DFT results

formula  symmetry  system  theory  result
LaY4Sc  C2/m  -  DFT (r2SCAN)  Bader volume averaged over La sites 38.9 Å³; Bader volume averaged over Y sites 30.9 Å³; Bader volume averaged over Sc sites 32.7 Å³
Hg5Al2Te8  I-4m2  -  DFT (r2SCAN)  calculated Eg^dir 0.67 eV
ternary skutterudite Rh2Ge3Se3  R-3  (11-20) surface, ending in Ge2Se2 over Rh4Ge2Se2, from the bulk band edges  DFT (r2SCAN)  surface electron affinity (EA) 4.17 eV
Cs2LiIrCl6  P-3m1  -  r2SCAN+rVV10 shifted to the HSE06 gap  long-wavelength limit of the optical refractive index n∞ 1.82; electronic dielectric constant 3.33; n(589 nm) 1.86; long-wavelength birefringence 0.007; optical birefringence at 589 nm 0.008; νd 35